Computed values

- MnGa2O4 (Fd-3m): r²SCAN+U EFG asymmetry parameter η at the O site 0.00, absolute value of the nuclear quadrupole coupling constant of oxygen 0.875 MHz, highest O NQR frequency 0.263 MHz
- Cr₂CaBa₂O₆ (I4/mmm): r²SCAN+U root-mean-square displacement of Ba along one axis at 298 K 0.073 Å, root-mean-square displacement of Ca along one axis at 298 K 0.077 Å, root-mean-square displacement of Cr along one axis at 298 K 0.062 Å, root-mean-square displacement of O along one axis at 298 K 0.083 Å
- LiHSeO₃ (P2₁2₁2₁), at 300 K: r2SCAN meta-GGA constant-volume volumetric heat capacity ρc_v 2.18 MJ/(m³ K)
- Sn₃AgSr₂ (Cm): HSE06 hybrid DFT lowest optical-branch frequency at the BZ center (negative for an imaginary mode) 50.79 cm-1
- In₄YLaCa₂Si₄ (C2/m): r2SCAN meta-GGA crystal density 4.867 g/cm^3, average nearest-neighbor distance 2.788 Å, lattice constant a 19.78 Å, cell parameter along the b axis 4.359 Å, c-axis lattice parameter 7.505 Å, interaxial angle β in the conventional cell 112.0 deg
- P63/mmc Zr(10-10) on Pmn21 Cu3AsS4(110): r²SCAN+rVV10 (remark: this method failed a lab check: work of separation) ideal work of separation (W_sep) 3.79 J/m²
- Pt₂NbTa (Cmmm): r2SCAN meta-GGA Ta 5d partial density of states at the Fermi level per eV per Ta atom 0.60, Nb 4d partial density of states at the Fermi level per eV per Nb atom 0.74, Pt 5d partial density of states at the Fermi level per eV per Pt atom 0.31
- LiPa2Br11 (Ibam): r²SCAN+rVV10 electron occupation of the 6d subshell per protactinium atom 2.6, electron occupation of the 5f subshell per protactinium atom 1.6, centroid of the occupied Pa 5f PDOS (E_VBM = 0) -1.16 eV, electron occupation of the 4p subshell per bromine atom 5.2, centroid of the occupied Br 4p PDOS (E_VBM = 0) -1.50 eV
- AcCCl (C2/m): r²SCAN+rVV10 heat of formation -1.48 eV/atom
- Ag₂OF₂ (C2/m): r2SCAN meta-GGA C11 47.9 GPa, C12 23.7 GPa, C13 25.5 GPa, C22 43.7 GPa, C23 42.0 GPa, C33 48.6 GPa
- Ta₂Mg₃O₈ (Cmce): r2SCAN meta-GGA cohesive energy per atom with spin-orbit coupling (SOC) 6.33 eV/atom
- Tl₂Y₂SSe₃ (P3m1), V_S⁰, 32-atom cell: r2SCAN meta-GGA mean radial displacement of the defect's first coordination shell (positive outward) 0.063 Å, greatest distance moved by any host atom 0.183 Å
- SrCoCu4 (P-6m2): GAM electronic density of states near the Fermi level (within about 0.2 eV) 0.993 states/eV per atom, spin polarisation near the Fermi level -68.25 %, maximum local spin moment 1.591 μ_B
- AuLaAs (P6₃/mmc): SevenNet-l3i5 (machine-learned potential) (remark: doubtful: it relaxed to a cell whose proportions differ from the given one's by over 8%) lowest optical-branch frequency at the BZ center (negative for an imaginary mode) -46.72 cm-1
- HfZrO4 (Pc), F on O's site next to Si on Hf's site, an ordered alloy: r2SCAN meta-GGA E(+/−) - E_VBM 4.21 eV
- GaIr₂W (P4/mmm): MACE-MPA-0 (machine-learned potential) Voigt–Reuss–Hill shear modulus 117.4 GPa, Hill-averaged Young's modulus 309.7 GPa, C11 564.2 GPa, C12 160.8 GPa, C13 227.8 GPa, C33 299.1 GPa
- CaFe2O4-type Sc₂SrO₄: r²SCAN with HSE06 band edges p-type doping limit above the VBM 0.59 eV, n-type doping limit below the CBM 0.08 eV
- TaNi₃/BP(001): r²SCAN with HSE06 band edges (remark: this method failed its lab check) Schottky barrier height for electrons 1.16 eV, Schottky barrier height for holes 0.79 eV
- Ga₄PdCo₃ (Pmmm): r2SCAN meta-GGA mean atoms-in-molecules (AIM) charge on Co -0.27 e, mean atoms-in-molecules (AIM) charge on Pd -0.67 e, mean atoms-in-molecules (AIM) charge on Ga 0.37 e
- hexagonal CdS(101̄0) grown on orthorhombic Pb₃O₄(110): r²SCAN+rVV10 ideal work of separation (W_sep) 0.379 J/m², shortest film–substrate distance 2.23 Å, dipole potential step across the interface 0.703 eV
- Po₂Bi₂S, ultrathin sheet, two layers, parallel, Po over S: r²SCAN+D3(BJ) binding energy per unit area between the two layers 0.352 J/m²
- Ag₅YTe₄ (Immm): r²SCAN+rVV10 centroid of the occupied Te 5p PDOS (E_VBM = 0) -3.28 eV
- ZrScN₂ (P4/mmm), -0.5% uniaxial strain along [110]: r2SCAN meta-GGA lowest optical-branch frequency at the BZ center (negative for an imaginary mode) 244.0 cm-1
- MoKCs₂F₆ (Fm3̄m): PBEsol+SOC magnetization M 0.30 μ_B/atom
- RhPt3 (I4/mmm): r²SCAN with spin–orbit coupling MAE density 4.44 MJ/m³, anisotropy energy E_ani 1.7 meV per magnetic atom, anisotropy field 31 T, magnetic hardness parameter 6.49, upper limit of the energy product 26 kJ/m³, spin magnetisation 0.36 T
- Ni₃Fe (Pmmm): r2SCAN meta-GGA smallest nickel–nickel separation d_min 2.43 Å, smallest iron–iron separation d_min 2.48 Å
- AlCdSbTe (R3m): r²SCAN with spin–orbit coupling thermoelectric power of the undoped crystal at 900 K with density-of-states scattering -680 μV K⁻¹
- Ga₂Fe₂YC (P4/mmm), +3% biaxial strain in the (001) plane, other dimensions held: HSE06 hybrid DFT (remark: without LO-TO splitting) top zone-centre optical mode 453 cm-1
- hexagonal BN(0001) grown on cubic BAs(110), coincidence cell 3: r²SCAN+rVV10 ideal work of separation (W_sep) 0.294 J/m², shortest film–substrate distance 3.39 Å, dipole potential step across the interface -0.261 eV
- ZnSe, Se-vacancy-assisted migration of Se-site S, charge state 0: r2SCAN meta-GGA migration barrier in all three dimensions 2.42 eV
- BiLiF₆ (R3̄), p-type carriers: r²SCAN with spin–orbit coupling (remark: The holes are so heavy that they may hop rather than move in bands, which the calculation assumes) thermopower at 300 K for a doping level of 1e+18 cm⁻³ 880 μV K⁻¹, thermopower at 300 K for a doping level of 1e+19 cm⁻³ 682 μV K⁻¹, thermopower at 300 K for a doping level of 1e+20 cm⁻³ 484 μV K⁻¹, thermopower at 300 K for a doping level of 1e+21 cm⁻³ 285 μV K⁻¹
- In₃S₄ (P4̄3m): DFT (PBEsol) (remark: without LO-TO splitting) top zone-centre optical mode 270 cm-1